r2SCAN+rVV10 gives triclinic C9H9ClN2O2 (space group P-1) an n-type DOS effective mass of 5.4 mₑ, an effective conduction band density of states (300 K) of 3.1e+20 cm^-3, an energy difference between the first and second conduction bands of 0.05 eV, an effective hole mass of 3.6 mₑ, a m*_DOS,h of 4.3 mₑ and an effective density of states for holes at T = 300 K of 2.2e+20 cm^-3. DFT-r2SCAN gives triclinic Ba2EuBiO6 (space group P-1) an n-type DOS effective mass of 4.3 mₑ, an effective conduction band density of states (300 K) of 2.2e+20 cm^-3, a ΔE to next CB (same spin) of 1.48 eV, an effective hole mass of 4.1 mₑ, a m*_DOS,h of 4.8 mₑ and an effective density of states for holes at T = 300 K of 2.6e+20 cm^-3. r2SCAN+rVV10 predicts that rhombohedral UHSBr (space group R3m) has an n-type DOS effective mass of 5.2 mₑ, an effective conduction band density of states (300 K) of 3e+20 cm^-3, a ΔE to next CB (same spin) of 0.75 eV, an opposite-spin CB edge relative to the overall CB minimum of 1.27 eV, an effective hole mass of 9.6 mₑ and a m*_DOS,h of 11 mₑ. r2SCAN+rVV10 predicts that orthorhombic KPu2Br5 (space group Immm) has an n-type DOS effective mass of 7.1 mₑ, an effective conduction band density of states (300 K) of 4.7e+20 cm^-3, a ΔE to next CB (same spin) of 0.03 eV, an effective hole mass of 11 mₑ, a m*_DOS,h of 16 mₑ and an effective density of states for holes at T = 300 K of 1.6e+21 cm^-3. r2SCAN+rVV10 gives tetragonal Rb2NbBr2Cl4 (space group I4/mmm) an n-type DOS effective mass of 1.4 mₑ, an effective conduction band density of states (300 K) of 4e+19 cm^-3, a ΔE to next CB (same spin) of 0.04 eV, an opposite-spin CB edge relative to the overall CB minimum of 0.45 eV, an effective hole mass of 1.9 mₑ and a m*_DOS,h of 1.2 mₑ. DFT-r2SCAN predicts that RaGdSi4N7 (space group P63mc) has an n-type DOS effective mass of 0.31 mₑ, an effective conduction band density of states (300 K) of 4.4e+18 cm^-3, a ΔE to next CB (same spin) of 0.46 eV, an opposite-spin CB edge relative to the overall CB minimum of 0.06 eV, an effective hole mass of 2.2 mₑ and a m*_DOS,h of 3.7 mₑ. DFT-r2SCAN predicts that orthorhombic MgCd2O3 (space group Cmc21) has an n-type DOS effective mass of 0.24 mₑ, an effective conduction band density of states (300 K) of 2.9e+18 cm^-3, an energy difference between the first and second conduction bands of 4.05 eV, an effective hole mass of 2.6 mₑ, a m*_DOS,h of 3.7 mₑ and an effective density of states for holes at T = 300 K of 1.8e+20 cm^-3. r2SCAN+rVV10 predicts that Na2ErYSe4 (space group P2/m) has an n-type DOS effective mass of 1.1 mₑ, an effective conduction band density of states (300 K) of 2.8e+19 cm^-3, an energy difference between the first and second conduction bands of 0.01 eV, an effective hole mass of 0.74 mₑ, a m*_DOS,h of 1.5 mₑ and an effective density of states for holes at T = 300 K of 4.5e+19 cm^-3. r2SCAN+U gives orthorhombic AgNiCo2F8 (space group Cmmm) an n-type DOS effective mass of 3.1 mₑ, an effective conduction band density of states (300 K) of 1.3e+20 cm^-3, a ΔE to next CB (same spin) of 3.37 eV, an effective hole mass of 5.1 mₑ, a m*_DOS,h of 8.9 mₑ and an effective density of states for holes at T = 300 K of 6.7e+20 cm^-3. DFT-r2SCAN predicts that monoclinic Cd5(BO3)3F (space group Cm) has an n-type DOS effective mass of 0.39 mₑ, an effective conduction band density of states (300 K) of 6.1e+18 cm^-3, an energy difference between the first and second conduction bands of 2.59 eV, an effective hole mass of 9.5 mₑ, a m*_DOS,h of 14 mₑ and an effective density of states for holes at T = 300 K of 1.4e+21 cm^-3. DFT-r2SCAN gives monoclinic RbAlBP2O8(OH) (space group P21/c) an n-type DOS effective mass of 0.59 mₑ, an effective conduction band density of states (300 K) of 1.2e+19 cm^-3, an energy difference between the first and second conduction bands of 1.04 eV, an effective hole mass of 6.2 mₑ, a m*_DOS,h of 12 mₑ and an effective density of states for holes at T = 300 K of 9.9e+20 cm^-3. r2SCAN+rVV10 predicts that Sr2OIF (space group Cmme) has an n-type DOS effective mass of 0.50 mₑ, an effective conduction band density of states (300 K) of 9e+18 cm^-3, an energy difference between the first and second conduction bands of 0.02 eV, an effective hole mass of 2.9 mₑ, a m*_DOS,h of 5.4 mₑ and an effective density of states for holes at T = 300 K of 3.2e+20 cm^-3. r2SCAN+U predicts that cubic CrF3 (chromium trifluoride) (space group Pm-3m) has an n-type DOS effective mass of 7.3 mₑ, an effective conduction band density of states (300 K) of 4.9e+20 cm^-3, a ΔE to next CB (same spin) of 0.00 eV, an effective hole mass of 5.2 mₑ, a m*_DOS,h of 23 mₑ and an effective density of states for holes at T = 300 K of 2.7e+21 cm^-3. r2SCAN+rVV10 gives cubic Rb3TaTe4 (space group I-43m) an n-type DOS effective mass of 1.5 mₑ, an effective conduction band density of states (300 K) of 4.4e+19 cm^-3, an energy difference between the first and second conduction bands of 0.00 eV, an effective hole mass of 0.99 mₑ, a m*_DOS,h of 2.0 mₑ and an effective density of states for holes at T = 300 K of 7.2e+19 cm^-3. r2SCAN+rVV10 predicts that trigonal caesium antimony chloride (space group P-3m1) has an n-type DOS effective mass of 2.6 mₑ, an effective conduction band density of states (300 K) of 1e+20 cm^-3, an energy difference between the first and second conduction bands of 0.00 eV, an effective hole mass of 0.91 mₑ, a m*_DOS,h of 1.1 mₑ and an effective density of states for holes at T = 300 K of 2.7e+19 cm^-3. r2SCAN+U gives rhombohedral Ra2ScWO6 (space group R-3m) an n-type DOS effective mass of 1.6 mₑ, an effective conduction band density of states (300 K) of 4.9e+19 cm^-3, a ΔE to next CB (same spin) of 0.00 eV, an effective hole mass of 2.9 mₑ, a m*_DOS,h of 5.7 mₑ and an effective density of states for holes at T = 300 K of 3.4e+20 cm^-3.